Calculated properties

Within r2SCAN + spin-orbit coupling, electrons in CaBO2(OH) (P21/c) is found to have a 600 K Seebeck coefficient when doped to 1e+18 carriers per cubic centimeter of -501 μV K⁻¹, a 600 K Seebeck coefficient when doped to 1e+19 carriers per cubic centimeter of -306 μV K⁻¹ and a 600 K Seebeck coefficient when doped to 1e+20 carriers per cubic centimeter of -130 μV K⁻¹. Zr2AgGa3 (Cm) was studied in r²SCAN, where its avg. Bader charge (Zr) equals 1.38 e, its avg. Bader charge (Ag) equals -0.88 e and its avg. Bader charge (Ga) equals -0.62 e. Within r2SCAN+rVV10, Bi3AsTe2 (C2/c, monoclinic) is found to have an elastic constant C11 of 95.1 GPa, an elastic constant C12 of 29.8 GPa, an elastic constant C13 of 52.7 GPa, an elastic constant C22 of 61.1 GPa, an elastic constant C23 of 41.8 GPa and an elastic constant C33 of 54.4 GPa. Within r2SCAN+U, Cu3TmBa2O6 (P4/mmm, tetragonal) (remark: 4f levels left out) is found to have an E_hull of 0.0 meV/atom, a crystal density of 6.96 g/cm³ and a total magnetic moment μ_tot excluding 4f electrons of 0.00 μB per formula unit. Within r²SCAN, CsAlSe2O8 (P-3, trigonal) is found to have a Cs 5p orbital occupancy per atom of 6.0, a centroid of the occupied Cs 5p PDOS (E_VBM = 0) of -5.12 eV, an Al 3p orbital occupancy per atom of 0.7, a centroid of the occupied Al 3p PDOS (E_VBM = 0) of -5.51 eV, a Se 4p orbital occupancy per atom of 1.4 and a centroid of the occupied Se 4p PDOS (E_VBM = 0) of -5.39 eV. Within r2SCAN+rVV10, AgKSe2 (C2/c, monoclinic) is found to have an E_hull of 22 meV/atom, a cohesive energy of 3.00 eV/atom and a crystal density of 4.77 g/cm³. RhMg2Li (Fm-3m, cubic) was studied in r²SCAN, where its imaginary part of the interband dielectric function at 3 eV equals 9.0 and its imaginary part of the interband dielectric function at 5 eV equals 2.3. Within r2SCAN with HSE06 band edges, Sn-site Al (Al_Sn) in SnSrSi3O9 (P-6c2, hexagonal) (remark: further charges may be stable) is found to have a photoluminescence linewidth at 300 K for recombination of a conduction-band electron with the defect in charge state 0 of 0.84 eV. Ir4B5 (P63/mmc) was studied in r²SCAN, where its volume per atom equals 10.4 Å³/atom. EuNaSiO4 (Pnma, orthorhombic) was studied in r²SCAN, where its avg. Bader charge (Na) equals 0.88 e, its avg. Bader charge (Eu) equals 2.16 e, its avg. Bader charge (Si) equals 3.30 e and its avg. Bader charge (O) equals -1.58 e. Within r²SCAN, RhTcYbSi2 (I-4m2, tetragonal) is found to have an electric field gradient Vzz at Tc of 8.35 ×10²¹ V/m², a η of the EFG at Tc of 0.01, a magnitude of CQ(Tc) of 26.0 MHz, a position of the highest-frequency peak in the technetium NQR spectrum of 4.34 MHz, an electric field gradient Vzz at Rh of 8.60 ×10²¹ V/m² and a η of the EFG at Rh of 0.00. Within GGA-PBEsol, W2ZrTa3 (P4/mmm, tetragonal) (+2% uniaxial strain along [001]) is found to have an electronic DOS in a window of about ±0.2 eV centered on the Fermi energy of 0.960 states/eV per atom, an E_strained − E_unstrained of 4.273 meV/atom and an applied uniaxial stress (σ > 0 for tension) of 3.969 GPa. Within HSE06 + spin-orbit coupling, electrons in Zr2FePtSb2 (I-42d) is found to have a 900 K Seebeck coefficient when doped to 1e+18 carriers per cubic centimeter of -797 μV K⁻¹, a 900 K Seebeck coefficient when doped to 1e+19 carriers per cubic centimeter of -603 μV K⁻¹, a 900 K Seebeck coefficient when doped to 1e+20 carriers per cubic centimeter of -406 μV K⁻¹ and a 900 K Seebeck coefficient when doped to 1e+21 carriers per cubic centimeter of -216 μV K⁻¹. the GaCuSeS(101) surface (I212121, orthorhombic) (terminated by Cu over S, from the bulk band edges) was studied in HSE, where its surface electron affinity (EA) equals 3.99 eV. La-site C (C_La) in hexagonal La2O3 (P-3m1, trigonal) was studied in PBE0 (remark: C_La(-5) may not be converged; C_La can rearrange into a lower defect; the host may rearrange around C_La(-5); the host may rearrange around C_La(-4)), where its (5-/4-) CTL above the VBM equals 4.80 eV. SnPdTh (F-43m, cubic) was studied in r²SCAN, where its magnetic moment equals 0.00 μB/atom.